1. NbW3Se8 (space group Pmm2): PBE+D3(BJ) unit cell volume 241.2 Å³, number of atoms in the cell 12
2. strontium ruthenium aluminum sulfide Sr₂RuAlS₆ (space group Fm3̄m): PBEsol unit cell volume 810.8 Å³, number of atoms in the cell 40, volume per atom 20.27 Å³